Calculated properties

r2SCAN meta-GGA predicts that β-CaCu has a distance between nearest copper atoms of 2.44 Å and a NN Ca–Cu separation of 2.98 Å.
r2SCAN meta-GGA gives lutetium pyrosilicate (space group C2/m, monoclinic) a crystal density of 6.20 g/cm3, a formation energy with respect to competing phases of -20 meV per atom and an energy of cohesion of 6.89 eV per atom. In the lab, it shows a density of 6.1 g/cm³ (type C (monoclinic), powder, X-ray density).
r²SCAN+rVV10 predicts that the (010) facet of Y5Ge4Se14 (space group P1, triclinic) has a surface energy γ of 0.52 J/m^2.
r2SCAN meta-GGA gives MgMn2AuN (space group P4/mmm, tetragonal) a heat of formation of -0.57 eV per atom.
r2SCAN meta-GGA gives Li3Ce3MnSe8 (space group R-3m) a resistivity × MFP, worst axis of 117 ×10⁻¹⁶ Ω m² and a current spin polarisation P of 100 %.
r²SCAN with the coupling to phonons gives Ti2InN (space group P63/mmc, hexagonal) a γ (r2SCAN, with SOC correction if any) of 7.30 mJ/(mol K²).
HSE06 hybrid DFT gives CrV16O41 (space group Pmm2, orthorhombic) a calculated E_gap of 0.53 eV.
r2SCAN meta-GGA predicts that CsIrS2 (space group R-3m) (remark: doubtful) has a density of states within about 0.2 eV of the Fermi energy of 0.437 states/eV per atom.
r²SCAN+rVV10 gives ZrMoSe3Te (space group P3m1, trigonal) a mean atomic volume of 24.2 A^3/atom.
r2SCAN meta-GGA predicts that Y5Ni3 (space group P63/mcm, hexagonal) has an imaginary dielectric function ε_2 (interband only) at 0.5 eV of 83, an imaginary dielectric function ε_2 (interband only) at 0.75 eV of 69, an imaginary dielectric function ε_2 (interband only) at 1 eV of 44, an imaginary dielectric function ε_2 (interband only) at 1.25 eV of 29, an imaginary dielectric function ε_2 (interband only) at 1.5 eV of 21 and an imaginary dielectric function ε_2 (interband only) at 2 eV of 19.
r2SCAN meta-GGA predicts that Y2CoGa8 (space group P4/mmm) has an average Bader charge of Y of 1.48 e, an average Bader charge of Co of -0.56 e and an average Bader charge of Ga of -0.30 e.
r²SCAN+rVV10 gives C16H24CoKO10 (space group R3) a main component V_zz of the EFG tensor at K of 2.54 ×10²¹ V/m², an electric field gradient asymmetry η at the potassium nucleus of 0.00, a K quadrupolar coupling constant C_Q (absolute value) of 3.70 MHz, a position of the highest-frequency peak in the potassium NQR spectrum of 1.85 MHz, a main component V_zz of the EFG tensor at Co of 0.65 ×10²¹ V/m² and an electric field gradient asymmetry η at the cobalt nucleus of 0.00.
r2SCAN meta-GGA predicts that Cu2HgSiSe4 (space group Pmn21) has a minimum swap energy ΔE_swap over pairs of unlike atoms of 0.32 eV.
r2SCAN meta-GGA gives Sc4PdAg3 (space group P4/mmm, tetragonal) a heat of formation of -0.42 eV per atom.
r2SCAN meta-GGA gives SrNiC2 (space group Amm2) (at 600 K) a lattice thermal conductivity κ_L of an individual 100 nm crystallite along the a axis of 3.6 W/mK, a lattice thermal conductivity along the b axis within a single 100 nm grain of 5.8 W/mK and a single-grain lattice thermal conductivity κ_l (c axis, 100 nm grain) of 6.2 W/mK.
r²SCAN+rVV10 predicts that C2H6CuISe (space group P21/c, monoclinic) has a mean Cu Bader volume of 15.3 Å³, a mean C Bader volume of 11.4 Å³, a mean H Bader volume of 6.4 Å³, a mean Se Bader volume of 22.6 Å³ and a mean I Bader volume of 45.7 Å³.